DFT results

compound	space group	method	result
Na$_{3}$AgHf$_{2}$Se$_{6}$	C2/m	r2SCAN meta-GGA	hole effective mass m$_{h}$* at 9° from the (100) normal 0.45 m_e; b-axis hole effective mass 0.55 m_e; hole effective mass m$_{h}$* at 9° from [001] 1.6 m_e
BaY$_{6}$Si$_{3}$B$_{6}$O$_{24}$F$_{2}$	P3m1	r2SCAN meta-GGA	in-plane (ab) hole effective mass 11 m_e; c-axis hole effective mass 48 m_e
CaY$_{2}$S$_{4}$	Pnma	r2SCAN meta-GGA	c-axis hole effective mass 0.38 m_e; a-axis hole effective mass 1.7 m_e; b-axis hole effective mass 2.9 m_e
NbOTe$_{4}$Cl$_{4}$	P$\bar{1}$	r2SCAN+rVV10	a-axis hole effective mass 2.1 m_e; hole effective mass m$_{h}$* at 5° to the [01$\bar{1}$] axis 10 m_e; hole effective mass m$_{h}$* at 10° to the [1$\bar{1}$$\bar{1}$] axis 17 m_e
C12H12Cl2N4O4Pd	Cc	r2SCAN+rVV10	hole effective mass m$_{h}$* at 6° from [001] 41 m_e
KBi(IO3)3(OH)	P-1	r2SCAN meta-GGA	hole effective mass m$_{h}$* at 9° to the [011] axis 1.8 m_e; hole effective mass m$_{h}$* at 18° to the [101] axis 2.2 m_e; hole effective mass m$_{h}$* at 14° to the [110] axis 7.8 m_e
YAgHg$_{2}$F$_{8}$	I422	r2SCAN meta-GGA	in-plane (ab) hole effective mass 9.1 m_e
NbVO$_{5}$	Pnma	r2SCAN meta-GGA	b-axis hole effective mass 1.4 m_e; c-axis hole effective mass 2.9 m_e; a-axis hole effective mass 18 m_e